Crystal, Symmetry, Theory, Result
Pd3CuAl4, R3, r2SCAN, E_hull 0.0 meV per atom; atomization energy per atom 4.58 eV/atom; density of states at the Fermi energy 0.19 per eV per atom; unrenormalized Sommerfeld coefficient γ0 3.52 mJ/(mol K²); mass per unit volume 7.20 g cm⁻³
ZrNiRhPt, Pmmm, r2SCAN, E_hull 0.0 meV per atom; atomization energy per atom 6.19 eV/atom; density of states at the Fermi energy 0.47 per eV per atom; unrenormalized Sommerfeld coefficient γ0 4.48 mJ/(mol K²); mass per unit volume 12.53 g cm⁻³; spin-orbit-corrected formation energy per atom -0.815 eV/atom